1. Ba8Sn3GeP8 in P1: r2SCAN unit cell volume 631.0 Å³, number of formula units Z 1
2. PdSnSe in Pca21, #29: r2SCAN unit cell volume 253.6 Å³, number of formula units Z 4
3. K2AgF3 in P-3m1, #164: HSE06 cell volume V (Z = 1) 107.6 Å³
4. LaCoAl11 in C2/m, #12: r2SCAN cell volume (Z = 2) 436.5 Å³, volume per atom 16.79 Å³
5. Hf2Ir2Co2InSn in P-4m2: PBEsol volume of the conventional unit cell 127.3 Å³, number of formula units Z 1
6. Sc8AlInN10 in P4/m, #83: MACE-MPA-0 (machine-learned potential) conventional cell volume 226.0 Å³, number of formula units Z 1
7. Ca2NiAu3Ga4 in P-4m2, #115: r2SCAN unit cell volume (10 atoms) 192.5 Å³
8. Zr4C5 in I4/m, #87: MACE-MPA-0 (machine-learned potential) unit cell volume 266.5 Å³, number of formula units Z 2